| Compound | Symmetry | Method | Result |
|---|---|---|---|
| TaNbAuC | No. 160 | r2SCAN | ΔE_hull 44 meV/atom; cohesive energy 6.82 eV atom⁻¹; density of states at the Fermi energy 0.65 per eV per atom; bare Sommerfeld coefficient 6.12 mJ/(mol K²); crystal density 13.51 g/cc; formation energy per atom including spin-orbit coupling -0.475 eV atom⁻¹ |
| Ca2Au3Al4Ge | No. 115 | r2SCAN | ΔE_hull 41 meV/atom; cohesive energy 3.88 eV atom⁻¹; density of states at the Fermi energy 0.41 per eV per atom; bare Sommerfeld coefficient 9.8 mJ/(mol K²); crystal density 7.04 g/cc; formation energy per atom including spin-orbit coupling -0.639 eV atom⁻¹ |
| MgRuSn | No. 129 | r2SCAN | ΔE_hull 0.0 meV/atom; cohesive energy 3.97 eV atom⁻¹; density of states at the Fermi energy 0.41 per eV per atom; bare Sommerfeld coefficient 2.91 mJ/(mol K²); crystal density 6.80 g/cc; formation energy per atom including spin-orbit coupling -0.215 eV atom⁻¹ |
| MnCo5Ge3 | No. 193 | r2SCAN | ΔE_hull 149 meV/atom; cohesive energy 4.30 eV atom⁻¹; density of states at the Fermi energy 0.39 per eV per atom; bare Sommerfeld coefficient 8.19 mJ/(mol K²); crystal density 8.84 g/cc |
| AgZnCr4S8 | No. 216 | r2SCAN | phonon contribution to the entropy (T = 50 K) 28 J/(mol K); phonon contribution to the entropy (T = 100 K) 99 J/(mol K); phonon contribution to the entropy (T = 200 K) 253 J/(mol K); phonon contribution to the entropy (T = 298 K) 371 J/(mol K); phonon contribution to the entropy (T = 600 K) 601 J/(mol K); phonon contribution to the entropy (T = 1000 K) 776 J/(mol K) |
| LaPdCuAs2 | No. 119 | r2SCAN | ΔE_hull 58 meV/atom; cohesive energy 4.38 eV atom⁻¹; density of states at the Fermi energy 0.48 per eV per atom; bare Sommerfeld coefficient 5.70 mJ/(mol K²); crystal density 7.93 g/cc |
| ZnGaAlF6 | P312 | r2SCAN | constant-volume heat capacity (Cv, 50 K) 49.5 J/(mol K); constant-volume heat capacity (Cv, 100 K) 95.4 J/(mol K); constant-volume heat capacity (Cv, 200 K) 157.5 J/(mol K); constant-volume heat capacity (Cv, 298 K) 186.3 J/(mol K); constant-volume heat capacity (Cv, 600 K) 213.3 J/(mol K); constant-volume heat capacity (Cv, 1000 K) 220.5 J/(mol K) |
| PdCuIn | No. 107 | r2SCAN | ΔE_hull 100 meV/atom; cohesive energy 3.75 eV atom⁻¹; density of states at the Fermi energy 0.32 per eV per atom; bare Sommerfeld coefficient 2.25 mJ/(mol K²); crystal density 10.09 g/cc |
| Pd3Au | No. 139 | PBEsol+DMFT | Sommerfeld coefficient γ 17.112 mJ/(mol K²) |
| Ca3Ni4Cu2 | No. 12 | r2SCAN | ΔE_hull 14 meV/atom; cohesive energy 3.73 eV atom⁻¹; density of states at the Fermi energy 0.50 per eV per atom; bare Sommerfeld coefficient 10.62 mJ/(mol K²); crystal density 5.07 g/cc |
| ZrAu3 | No. 59 | r2SCAN | phonon contribution to the entropy (T = 50 K) 30.8 J/(mol K); phonon contribution to the entropy (T = 100 K) 78.4 J/(mol K); phonon contribution to the entropy (T = 200 K) 140.4 J/(mol K); phonon contribution to the entropy (T = 298 K) 178.8 J/(mol K); phonon contribution to the entropy (T = 600 K) 247.6 J/(mol K); phonon contribution to the entropy (T = 1000 K) 298.4 J/(mol K) |
| BaSc2Sn3 | P6/mmm | PET-MAD, harmonic, at constant volume, on a structure that the potential relaxed and DFT didn't | lattice specific heat Cv at 298 K (harmonic phonons, ML potential) 144.0 J/(mol K) |